According to OFR2, Hf2Au3Rh in P4mm has a unit cell volume of 104.3 Å³ and a number of formula units Z of 1.

According to r2SCAN+rVV10, C6H15Cu6NS5 in P-1 has a conventional cell volume of 751.7 Å³, a number of formula units Z of 2 and a volume per atom of 11.39 Å³.

According to DFT-r2SCAN, Ba4HfZr3S12 in P-1 has a unit cell volume of 499.8 Å³ and a number of formula units Z of 1.

According to DFT-PBEsol, BaCa3BiTe2Br in Immm has a cell volume V of 544.7 Å³ and a number of atoms in the cell of 16.

According to CHGNet 0.3.0 (machine-learned potential), corundum-type diindium trioxide in R-3c has a unit cell volume (hexagonal axes) of 397.7 Å³ and a number of atoms in the cell of 30.

According to DFT (LDA), CoNi3Si8 in P4/mmm has a unit cell volume (Z = 1) of 151.3 Å³.

According to DFT-r2SCAN, Ti2Al in P63/mmc has a conventional cell volume of 98.74 Å³, a number of atoms in the cell of 6 and a volume per atom of 16.46 Å³.

At the BEEF-vdW level, TaNb5C3Se6 in Cm shows a unit cell volume (Z = 2) of 556.9 Å³.